Q: What does r²SCAN+rVV10 give for Rb₂CuAuBr₆ [I4/mmm]?
A: The ⟨q_Bader⟩(Rb) is 0.88 e, the ⟨q_Bader⟩(Cu) is 0.67 e, the ⟨q_Bader⟩(Au) is 0.47 e and the ⟨q_Bader⟩(Br) is -0.48 e.

Task: estimate the r²SCAN result for the 193Ir Mössbauer spectrum of SrIr5Zn7 [Imm2].
Answer: ⟨δ⟩ relative to Ir metal 0.06 mm/s

Q: What does r²SCAN give for La₂AuGe₃ [C2/m]?
A: The elastic constant C11 is 104 GPa, the elastic constant C12 is 51.4 GPa, the elastic constant C13 is 49.7 GPa, the elastic constant C22 is 166 GPa, the elastic constant C23 is 51.9 GPa and the elastic constant C33 is 171 GPa.

Q: What does r²SCAN give for Ca3ScSn12 [P4/mmm]?
A: The V/N is 26 Å3/atom.

Q: What does r²SCAN give for HfZr₂Pd₂Cu₂As₄ [Pm]?
A: The per-atom electron population of the occupied Cu(3d) states is 9.7, the occupied Cu 3d band centre relative to EF is -3.84 eV, the per-atom electron population of the occupied As(4s) states is 1.6, the occupied As 4s band centre relative to EF is -12.18 eV, the per-atom electron population of the occupied As(4p) states is 3.8 and the occupied As 4p band centre relative to EF is -4.25 eV.

Q: What does HSE give for Fr₂LuInI₆ [Fm3̄m]?
A: The theoretical minimum direct energy gap is 3.02 eV, the theoretical band gap with SOC is 2.93 eV and the theoretical minimum vertical band gap in the presence of SOC is 2.93 eV.

Task: estimate the a dielectric-dependent hybrid+SOC result for the junction between YScₓIn₁₋ₓO₃ (x = 0.75) and LaScO₃, coherently strained to (001)-oriented KTaO₃ (remark: this method failed a lab check: barrier for electrons).
Answer: conduction band lineup (LaScO₃ measured from YSc₀.₇₅In₀.₂₅O₃) -0.322 eV

Task: estimate the r²SCAN result for La₄IrO₇ [C2/m] (-3% uniaxial strain along [010]).
Answer: a-axis lattice constant 13.74 angstrom, cell length b 3.829 angstrom, c 9.609 angstrom, density 7.745 g/cc, average nearest-neighbor distance 2.211 angstrom and shortest bond length from O to its first coordination sphere 1.915 angstrom

Task: estimate the HLE17 result for the (11-20) surface of Ag2PdSn [P-6m2] (4.5 Å film).
Answer: WF 4.9 eV

Task: estimate the mBEEF result for MgSc2HfO [P4/mmm].
Answer: V/N 18 Å3/atom

Task: estimate the r²SCAN+rVV10 result for ScZrSb₂ [I4₁/amd].
Answer: PDOS(EF) of scandium 3d orbitals per eV per atom of Sc 0.46, PDOS(EF) of zirconium 4d orbitals per eV per atom of Zr 1.12, PDOS(EF) of antimony 5s orbitals per eV per atom of Sb 0.006 and PDOS(EF) of antimony 5p orbitals per eV per atom of Sb 0.11

Q: What does r²SCAN give for HfZr₃O₈ [I4̄2m]?
A: The rigidity modulus is 66.9 GPa, the modulus of elasticity is 180 GPa, the Poisson coefficient is 0.34, the density is 7.14 g/cc, the bulk modulus B is 183 GPa and the elastic anisotropy (universal index) is 5.2.

Q: What does r²SCAN+SOC give for silver gallium telluride [I4̄2d]?
A: The valence-band spin-orbit splitting ΔSO is 0.68 eV, the energy separation of the spin-split valence bands is 14 meV, the VB spin-splitting coefficient α is 0.44 eV Å, the CB spin splitting is 0.00 meV and the coefficient α of the linear-in-k spin splitting in the conduction band is 0.12 eV Å.

Q: What does r²SCAN+rVV10 give for Bi2Sn3Te2S4 [R-3m]?
A: The bulk modulus K is 40 GPa.

Task: estimate the r²SCAN+rVV10 result for amorphous Si53Mg30Al17 oxide (remark: a learned potential made the glass).
Answer: density 2.67 g/cc

Q: What does r²SCAN give for YMg₂Au₈ [C2/m]?
A: The per-atom electron population of the occupied Y(4d) states is 2.3, the occupied Y 4d band centre relative to EF is -3.39 eV, the per-atom electron population of the occupied Au(5d) states is 9.7 and the occupied Au 5d band centre relative to EF is -4.78 eV.